Crystal & Symmetry & Case & Method & Density of states within about 0.2 eV of the Fermi level [states/eV per atom] \\
\hline
ScAgGe & P-6m2 & (11-20) surface, 8.6 Å film & optPBE-vdW & 0.594 \\